Computed values

Formula; Space group; Case; Functional; Result
monoclinic Mo5Nb2W5; P2/m, monoclinic; 1/1 superlattice; PBEsol+DMFT; Sommerfeld constant 14.84 mJ/(mol K²)
hexagonal Ir3Ni3Ru; P63/m, hexagonal; -; r2SCAN; "energy above the convex hull 70 meV/atom; cohesive energy of the solid 5.90 eV per atom; electronic density of states at the Fermi level N(EF) 1.18 per eV per atom; band-structure Sommerfeld coefficient γ_band 19.53 mJ/(mol K²); ρ 15.98 g/cc; formation energy with SOC 0.034 eV per atom"
orthorhombic Ir4Sc4Y3; Immm, orthorhombic; -; r2SCAN; "energy above the convex hull 77 meV/atom; cohesive energy of the solid 6.00 eV per atom; electronic density of states at the Fermi level N(EF) 0.56 per eV per atom; band-structure Sommerfeld coefficient γ_band 14.6 mJ/(mol K²); ρ 8.58 g/cc; formation energy with SOC -0.806 eV per atom"
orthorhombic RuN2 (ruthenium dinitride); Pnnm, orthorhombic; -; PBEsol+DMFT; Sommerfeld constant 3.396 mJ/(mol K²)
V3Pd6Pt2; P-1; -; r2SCAN; "energy above the convex hull 72 meV/atom; cohesive energy of the solid 4.85 eV per atom; electronic density of states at the Fermi level N(EF) 0.87 per eV per atom; band-structure Sommerfeld coefficient γ_band 22.5 mJ/(mol K²); ρ 12.19 g/cc; formation energy with SOC -0.306 eV per atom"
rhombohedral InLaNi2; R-3m, rhombohedral; -; PBEsol+DMFT; Sommerfeld constant 9.084 mJ/(mol K²)
BaScSe2F; P4/mmm; -; r2SCAN; "lattice vibrational entropy at 50 K 24.5 J/(mol K); lattice vibrational entropy at 100 K 69.5 J/(mol K); lattice vibrational entropy at 200 K 137.5 J/(mol K); lattice vibrational entropy at 298 K 183.0 J/(mol K); lattice vibrational entropy at 600 K 267.0 J/(mol K); lattice vibrational entropy at 1000 K 330.0 J/(mol K)"
cubic IrK2O6Zr; Fm-3m, cubic; -; r2SCAN; "energy above the convex hull 0.0 meV/atom; cohesive energy of the solid 5.22 eV per atom; electronic density of states at the Fermi level N(EF) 0.11 per eV per atom; band-structure Sommerfeld coefficient γ_band 2.6 mJ/(mol K²); ρ 5.89 g/cc; formation energy with SOC -2.070 eV per atom"